- KSn4(PO4)3 (No. 161): r2SCAN mean Bader charge (K) 0.88 e, mean Bader charge (Sn) 1.45 e, mean Bader charge (P) 3.88 e, mean Bader charge (O) -1.53 e
- AgAuSn (No. 166): r2SCAN mean Bader charge (Ag) 0.05 e, mean Bader charge (Au) -0.60 e, mean Bader charge (Sn) 0.55 e
- Tl2GaBr3 (No. 71): r2SCAN+rVV10 mean Bader charge (Tl) 0.66 e, mean Bader charge (Ga) 0.67 e, mean Bader charge (Br) -0.67 e
- ScRh4ZnAl2 (No. 123): r2SCAN mean Bader charge (Sc) 1.58 e, mean Bader charge (Rh) -1.43 e, mean Bader charge (Zn) 0.44 e, mean Bader charge (Al) 1.84 e
- La3Th2UN6 (No. 12): r2SCAN mean Bader charge (La) 1.44 e, mean Bader charge (Th) 2.11 e, mean Bader charge (U) 2.24 e, mean Bader charge (N) -1.80 e
- NaCaBeCl5 (No. 15): r2SCAN+rVV10 mean Bader charge (Na) 0.90 e, mean Bader charge (Ca) 1.60 e, mean Bader charge (Be) 1.73 e, mean Bader charge (Cl) -0.85 e
- Hg3Ga4I4 (No. 12): r2SCAN+rVV10 mean Bader charge (Hg) -0.04 e, mean Bader charge (Ga) 0.54 e, mean Bader charge (I) -0.51 e
- Au2SeBr3 (No. 2): r2SCAN+rVV10 mean Bader charge (Au) 0.31 e, mean Bader charge (Se) 0.17 e, mean Bader charge (Br) -0.26 e
- Hf5N4 (No. 166): r2SCAN mean Bader charge (Hf) 1.60 e, mean Bader charge (N) -2.00 e
- CaLaN (No. 129): r2SCAN+rVV10 mean Bader charge (Ca) 0.95 e, mean Bader charge (La) 0.93 e, mean Bader charge (N) -1.88 e
- K2DyBiTe4 (No. 10): r2SCAN+rVV10 mean Bader charge (K) 0.79 e, mean Bader charge (Dy) 1.80 e, mean Bader charge (Bi) 0.91 e, mean Bader charge (Te) -1.07 e
- YHf2P3 (No. 71): r2SCAN mean Bader charge (Y) 1.74 e, mean Bader charge (Hf) 1.85 e, mean Bader charge (P) -1.81 e
- SrCo(AsO4)(OH) (No. 19): r2SCAN+U mean Bader charge (Sr) 1.67 e, mean Bader charge (Co) 1.43 e, mean Bader charge (H) 0.62 e, mean Bader charge (As) 2.79 e, mean Bader charge (O) -1.30 e
- YbPdSb (F-43m): r2SCAN mean Bader charge (Yb) 1.53 e, mean Bader charge (Pd) -0.94 e, mean Bader charge (Sb) -0.60 e
- RhPS (No. 29): r2SCAN mean Bader charge (Rh) 0.25 e, mean Bader charge (P) 0.33 e, mean Bader charge (S) -0.58 e
- La2Mg6Zn3 (No. 189): r2SCAN mean Bader charge (La) 1.33 e, mean Bader charge (Zn) -2.49 e
- Rb2CeCu3Te5 (No. 12): r2SCAN+rVV10 mean Bader charge (Rb) 0.78 e, mean Bader charge (Ce) 1.61 e, mean Bader charge (Cu) 0.17 e, mean Bader charge (Te) -0.73 e
- Ba2InGaS5 (No. 36): r2SCAN+rVV10 mean Bader charge (Ba) 1.49 e, mean Bader charge (In) 1.42 e, mean Bader charge (Ga) 1.29 e, mean Bader charge (S) -1.14 e
- CoPt5 (No. 123): r2SCAN mean Bader charge (Co) 0.64 e, mean Bader charge (Pt) -0.13 e
- Ba2AgF8 (No. 71): r2SCAN mean Bader charge (Ag) 1.53 e, mean Bader charge (Ba) 1.74 e, mean Bader charge (F) -0.63 e
- C10H17NO3 (P21): r2SCAN+rVV10 mean Bader charge (C) 0.41 e, mean Bader charge (H) 0.04 e, mean Bader charge (O) -1.16 e, mean Bader charge (N) -1.24 e
- BiMg2SbO6 (No. 146): r2SCAN mean Bader charge (Bi) 1.97 e, mean Bader charge (Mg) 1.76 e, mean Bader charge (Sb) 3.00 e, mean Bader charge (O) -1.41 e
- La3Co2Zn3 (Cmcm): r2SCAN mean Bader charge (La) 1.19 e, mean Bader charge (Co) -0.78 e, mean Bader charge (Zn) -0.66 e
- LiPtIn2 (Fm-3m): r2SCAN mean Bader charge (Li) 0.86 e, mean Bader charge (Pt) -1.54 e, mean Bader charge (In) 0.34 e
- Ca2NiPaO6 (C2/m): r2SCAN+U mean Bader charge (Ca) 1.60 e, mean Bader charge (Ni) 1.48 e, mean Bader charge (Pa) 2.85 e, mean Bader charge (O) -1.26 e
- RhPd3Sn4 (No. 6): r2SCAN mean Bader charge (Rh) -0.70 e, mean Bader charge (Pd) -0.59 e, mean Bader charge (Sn) 0.61 e
- LaNiCu2Zn (No. 44): r2SCAN mean Bader charge (La) 1.47 e, mean Bader charge (Ni) -0.64 e, mean Bader charge (Cu) -0.39 e, mean Bader charge (Zn) -0.04 e
- copper(II) gallate (CuGa2O4) (No. 141): r2SCAN+U mean Bader charge (Cu) 1.25 e, mean Bader charge (Ga) 1.98 e, mean Bader charge (O) -1.30 e
- Y2Rh5GeB2 (No. 127): r2SCAN mean Bader charge (Y) 1.70 e, mean Bader charge (Rh) -0.60 e, mean Bader charge (Ge) 0.03 e, mean Bader charge (B) -0.23 e
- RhAl6 (No. 63): r2SCAN mean Bader charge (Rh) -4.82 e, mean Bader charge (Al) 0.80 e
- Cs2BiInCl6 (P21/c): r2SCAN+rVV10 mean Bader charge (Cs) 0.89 e, mean Bader charge (Bi) 1.70 e, mean Bader charge (In) 0.84 e, mean Bader charge (Cl) -0.72 e
- Nb3WMo4 (P4/mmm): r2SCAN mean Bader charge (Nb) 0.64 e, mean Bader charge (W) -0.31 e, mean Bader charge (Mo) -0.40 e